compound  space group  case  method  remark  result  measured
SiGe(110) contacted by YSn3  -  -  r2SCAN with HSE06 band edges  this method failed its lab check  n-type barrier height 0.77 eV; p-type barrier height 0.26 eV  -
BaCo2(PO4)2  P2_1/c  -  r2SCAN+U  -  AFM ordering temperature (TN) 9.2 K; mean-field transition temperature TMF 22 K; Weiss constant θ -25 K  BaCo2(PO4)2 (trigonal BaMg2(AsO4)2 type, R-3): Néel temperature = 3.8 K (polycrystal, helical structure, coexisting with collinear antiferromagnetic one)
CsRbNaI3  P21/m  -  r2SCAN+rVV10  -  atomic volume 46.1 Å³/atom  -
LuV2O6  P-1  -  r2SCAN+U  -  elastic modulus c24 21.7 GPa; elastic modulus c25 6.0 GPa; elastic modulus c26 -27.4 GPa; elastic modulus c34 1.8 GPa; elastic modulus c35 17.9 GPa; elastic modulus c36 -14.7 GPa  -
K2S2O5  P2_1/m  -0.75% (001) biaxial strain  HSE  -  softest optical mode frequency at q = 0 (negative if unstable) 45.24 1/cm  -
Tb5Mg24  I-43m  -  Meep, on r2SCAN  -  wire-grid extinction ratio (ER) at λ = 193 nm -0.1 dB; 193 nm transmittance as a wire-grid polarizer 24 %  -
Ti2MnRh2CuAl2  P-4m2  -  r²SCAN  -  formation energy -0.70 eV atom⁻¹  -
Ca3Pd  Pnma  -  r²SCAN  -  max. phonon frequency 209 1/cm; average phonon frequency 120 1/cm; Debye temperature ΘD based on the mean phonon frequency ⟨ω⟩ 230 K; width of the widest forbidden frequency range between phonon bands 0 1/cm; zero-point vibrational energy 22.3 meV/atom; specific heat at constant volume at 298 K 0.426 J/g·K  -
Ga2AsP(100) [P-4m2] [zincblende (110)]/BaTiO3(110) [P4mm] interface  -  -  r2SCAN+rVV10  -  interfacial work of separation 1.29 J m-2; minimum atom–atom distance between film and substrate 1.95 Å; interface dipole Δ 1.86 eV  -
NiGeSb  Pbca  -  r2SCAN+rVV10  -  G 69 GPa; Young's modulus E 172 GPa  -
Ca2Cu6Ge5  I4/mmm  -  r²SCAN  -  unscreened intraband plasma energy 5.31 eV; minimum Drude plasma frequency over polarization directions 4.51 eV; ħω of the lowest plasmon 14.96 eV; plasmonic figure of merit −ε′/ε″ at 633 nm 1.1; solar absorptance at zero transmittance 37 %; VLT (10 nm film) 56 %  -
Ag5Sb  Cmmm  -  r²SCAN  -  mean Bader charge on silver atoms 0.01 e; mean Bader charge on antimony atoms -0.03 e  -